Calculated properties

Rb2Sc2F4Br3Cl [I4mm, No. 107]
functional: LDA
energy of mixing ΔE_mix (reference states: RbScF2Cl2 and RbScF2Br2, both in space group P4/mmm): 2.420 meV per atom